DFT results

When Sr6PtAu5 (Cmmm) is calculated with DFT (r2SCAN), the imaginary part of the dielectric constant due to interband transitions at 3 eV is 7.1 and the imaginary part of the dielectric constant due to interband transitions at 5 eV is 4.2.
When Ba2PtAg2 (C2/m) is calculated with DFT (r2SCAN), the imaginary part of the dielectric constant due to interband transitions at 0.5 eV is 25, the imaginary part of the dielectric constant due to interband transitions at 0.75 eV is 26, the imaginary part of the dielectric constant due to interband transitions at 1 eV is 19, the imaginary part of the dielectric constant due to interband transitions at 1.25 eV is 15, the imaginary part of the dielectric constant due to interband transitions at 1.5 eV is 14 and the imaginary part of the dielectric constant due to interband transitions at 2 eV is 12.
We ran DFT (r2SCAN) on DyPt2In (P63/mmc) and found that its imaginary part of the dielectric constant due to interband transitions at 0.5 eV is 92, its imaginary part of the dielectric constant due to interband transitions at 0.75 eV is 50, its imaginary part of the dielectric constant due to interband transitions at 1 eV is 29, its imaginary part of the dielectric constant due to interband transitions at 1.25 eV is 21, its imaginary part of the dielectric constant due to interband transitions at 1.5 eV is 17 and its imaginary part of the dielectric constant due to interband transitions at 2 eV is 13.
When Ca2Au3Ge (Pmm2) is calculated with DFT (r2SCAN), the imaginary part of the dielectric constant due to interband transitions at 3 eV is 7.2 and the imaginary part of the dielectric constant due to interband transitions at 5 eV is 5.5.
When Ni5Pt (P4/mmm) is calculated with DFT (r2SCAN), the imaginary part of the dielectric constant due to interband transitions at 0.5 eV is 54, the imaginary part of the dielectric constant due to interband transitions at 0.75 eV is 36, the imaginary part of the dielectric constant due to interband transitions at 1 eV is 35, the imaginary part of the dielectric constant due to interband transitions at 1.25 eV is 37, the imaginary part of the dielectric constant due to interband transitions at 1.5 eV is 32 and the imaginary part of the dielectric constant due to interband transitions at 2 eV is 19.
We ran DFT (r2SCAN) on LaNi2Zn9 (I41/amd) and found that its imaginary part of the dielectric constant due to interband transitions at 3 eV is 13 and its imaginary part of the dielectric constant due to interband transitions at 5 eV is 6.8.
We ran DFT (r2SCAN) on Ca3Rh2Zn (R-3c) and found that its imaginary part of the dielectric constant due to interband transitions at 3 eV is 7.9 and its imaginary part of the dielectric constant due to interband transitions at 5 eV is 3.6.
When Cu3Zn4Ga (Pmma) is calculated with DFT (r2SCAN), the imaginary part of the dielectric constant due to interband transitions at 3 eV is 11 and the imaginary part of the dielectric constant due to interband transitions at 5 eV is 6.2.
When BaAu6Al (P4/mmm) is calculated with DFT (r2SCAN), the imaginary part of the dielectric constant due to interband transitions at 3 eV is 5.9 and the imaginary part of the dielectric constant due to interband transitions at 5 eV is 4.8.
When TiNbCrMn (F-43m) is calculated with DFT (r2SCAN), the imaginary part of the dielectric constant due to interband transitions at 0.5 eV is 38, the imaginary part of the dielectric constant due to interband transitions at 0.75 eV is 16, the imaginary part of the dielectric constant due to interband transitions at 1 eV is 12, the imaginary part of the dielectric constant due to interband transitions at 1.25 eV is 15, the imaginary part of the dielectric constant due to interband transitions at 1.5 eV is 20 and the imaginary part of the dielectric constant due to interband transitions at 2 eV is 29.
When Hf2MnCo (Fm-3m) is calculated with DFT (r2SCAN), the imaginary part of the dielectric constant due to interband transitions at 3 eV is 20 and the imaginary part of the dielectric constant due to interband transitions at 5 eV is 11.
When ScZn2Si (P4/mmm) is calculated with DFT (r2SCAN), the imaginary part of the dielectric constant due to interband transitions at 3 eV is 15 and the imaginary part of the dielectric constant due to interband transitions at 5 eV is 9.9.